First-principles data

Crystal  Space group  Theory  Result
Pd3FeSb8  R-3, rhombohedral  DFT-r2SCAN  minimum iron–antimony bond distance d_min 2.65 angstrom; minimum palladium–antimony bond distance d_min 2.69 angstrom
C15H14O4S  P-1  r2SCAN+rVV10  minimum carbon–hydrogen bond distance d_min 1.08 angstrom; minimum carbon–oxygen bond distance d_min 1.22 angstrom; shortest C–C bond length 1.38 angstrom; minimum oxygen–sulfur bond distance d_min 1.45 angstrom
K2Na2IrO4  P21/c  DFT-r2SCAN  minimum iridium–oxygen bond distance d_min 1.91 angstrom; minimum sodium–oxygen bond distance d_min 2.27 angstrom; minimum potassium–oxygen bond distance d_min 2.65 angstrom
Bi3Au5Ba2  Ibam, orthorhombic  r2SCAN+rVV10  minimum gold–bismuth bond distance d_min 2.74 angstrom; shortest Au–Au bond length 2.80 angstrom; minimum barium–gold bond distance d_min 3.58 angstrom
NpU2K3O9  P-3m1, trigonal  r2SCAN+U  minimum neptunium–oxygen bond distance d_min 2.14 angstrom; minimum uranium–oxygen bond distance d_min 2.15 angstrom; minimum potassium–oxygen bond distance d_min 3.04 angstrom
AlAg2SrSi  Imm2, orthorhombic  DFT-r2SCAN  minimum silver–silicon bond distance d_min 2.56 angstrom; minimum aluminum–silicon bond distance d_min 2.58 angstrom; minimum strontium–silver bond distance d_min 3.30 angstrom
Sr2CaGa2  R-3m  DFT-r2SCAN  shortest Ga–Ga bond length 2.51 angstrom; minimum strontium–gallium bond distance d_min 3.20 angstrom; minimum calcium–gallium bond distance d_min 3.58 angstrom
C17H13NO3  P-1, triclinic  r2SCAN+rVV10  minimum carbon–hydrogen bond distance d_min 1.08 angstrom; minimum carbon–oxygen bond distance d_min 1.23 angstrom; shortest C–C bond length 1.35 angstrom; minimum carbon–nitrogen bond distance d_min 1.36 angstrom
BiAuBa  P63/mmc, hexagonal  r2SCAN+rVV10  minimum gold–bismuth bond distance d_min 2.83 angstrom; minimum barium–bismuth bond distance d_min 3.66 angstrom
C10H12ClN3O3S  Cc, monoclinic  r2SCAN+rVV10  minimum hydrogen–nitrogen bond distance d_min 1.04 angstrom; minimum carbon–hydrogen bond distance d_min 1.08 angstrom; minimum carbon–nitrogen bond distance d_min 1.32 angstrom; minimum carbon–oxygen bond distance d_min 1.35 angstrom; shortest C–C bond length 1.36 angstrom; minimum oxygen–sulfur bond distance d_min 1.44 angstrom
NiCu3Cs2F10  P-1, triclinic  r2SCAN+U  minimum copper–fluorine bond distance d_min 1.85 angstrom; minimum nickel–fluorine bond distance d_min 1.98 angstrom; minimum cesium–fluorine bond distance d_min 2.88 angstrom
CoPd3Se8  C2/m  r2SCAN+rVV10  minimum cobalt–selenium bond distance d_min 2.38 angstrom; minimum palladium–selenium bond distance d_min 2.50 angstrom
Na2SrGeI6  R3  r2SCAN+rVV10  minimum germanium–iodine bond distance d_min 3.02 angstrom; minimum sodium–iodine bond distance d_min 3.10 angstrom; minimum strontium–iodine bond distance d_min 3.24 angstrom
ZnRh5Zr2B2  P4/mbm, tetragonal  DFT-r2SCAN  minimum rhodium–boron bond distance d_min 2.21 angstrom; minimum zirconium–boron bond distance d_min 2.61 angstrom; minimum rhodium–zinc bond distance d_min 2.63 angstrom
SnV4Nb  F-43m, cubic  DFT-r2SCAN  shortest V–V bond length 2.48 angstrom; minimum niobium–vanadium bond distance d_min 2.96 angstrom; minimum vanadium–tin bond distance d_min 2.97 angstrom
CuRhNb2  P4/mmm, tetragonal  DFT-r2SCAN  shortest Nb–Nb bond length 2.76 angstrom; minimum rhodium–copper bond distance d_min 2.76 angstrom
AuCuTa2  Pmm2, orthorhombic  DFT-r2SCAN  minimum copper–gold bond distance d_min 2.73 angstrom; minimum tantalum–copper bond distance d_min 2.74 angstrom; minimum tantalum–gold bond distance d_min 2.76 angstrom
La4PtAu3  Pmm2  DFT-r2SCAN  minimum lanthanum–platinum bond distance d_min 3.02 angstrom; shortest Au–Au bond length 3.11 angstrom; minimum lanthanum–gold bond distance d_min 3.13 angstrom
InPd6V  P4/mmm, tetragonal  DFT-r2SCAN  shortest Pd–Pd bond length 2.72 angstrom; minimum vanadium–palladium bond distance d_min 2.72 angstrom; minimum palladium–indium bond distance d_min 2.78 angstrom
Ru5NiNb4  C2/m, monoclinic  DFT-r2SCAN  minimum niobium–ruthenium bond distance d_min 2.58 angstrom; minimum niobium–nickel bond distance d_min 2.64 angstrom; minimum nickel–ruthenium bond distance d_min 2.67 angstrom
Au2SrP4  Fddd, orthorhombic  DFT-r2SCAN  shortest P–P bond length 2.21 angstrom; minimum gold–phosphorus bond distance d_min 2.35 angstrom; minimum strontium–gold bond distance d_min 3.28 angstrom
Lu4PdGa12  Im-3m  DFT-r2SCAN  minimum palladium–gallium bond distance d_min 2.51 angstrom; shortest Ga–Ga bond length 2.72 angstrom; minimum lutetium–gallium bond distance d_min 2.99 angstrom
YZn4  I4/mmm  DFT-r2SCAN  shortest Zn–Zn bond length 2.41 angstrom; minimum yttrium–zinc bond distance d_min 2.94 angstrom
HoTlF6  R-3, rhombohedral  DFT-r2SCAN  minimum holmium–fluorine bond distance d_min 2.16 angstrom; minimum thallium–fluorine bond distance d_min 2.16 angstrom
Ag2MgLa8  C2/m, monoclinic  DFT-r2SCAN  minimum lanthanum–silver bond distance d_min 3.18 angstrom; minimum lanthanum–magnesium bond distance d_min 3.31 angstrom
MnFe3O5  Cmcm  r2SCAN+U  minimum iron–oxygen bond distance d_min 1.96 angstrom; minimum manganese–oxygen bond distance d_min 2.13 angstrom
Sn3ZnPd4La2  P-4m2, tetragonal  DFT-r2SCAN  minimum palladium–tin bond distance d_min 2.61 angstrom; minimum palladium–zinc bond distance d_min 2.61 angstrom; minimum lanthanum–palladium bond distance d_min 3.45 angstrom
Sc3InS  Pnma  DFT-r2SCAN  minimum scandium–sulfur bond distance d_min 2.50 angstrom; minimum scandium–indium bond distance d_min 3.03 angstrom
cotunnite-type MgH2  -  DFT-r2SCAN  minimum magnesium–hydrogen bond distance d_min 1.97 angstrom
HfSc2P  Cmcm, orthorhombic  DFT-r2SCAN  minimum hafnium–phosphorus bond distance d_min 2.69 angstrom; minimum scandium–phosphorus bond distance d_min 2.69 angstrom
Hf2CrRh  P4/mmm  DFT-r2SCAN  minimum hafnium–chromium bond distance d_min 2.79 angstrom; minimum hafnium–rhodium bond distance d_min 2.81 angstrom
TaSn2Na3Se6  C2/m, monoclinic  r2SCAN+rVV10  minimum tantalum–selenium bond distance d_min 2.60 angstrom; minimum tin–selenium bond distance d_min 2.90 angstrom; minimum sodium–selenium bond distance d_min 2.91 angstrom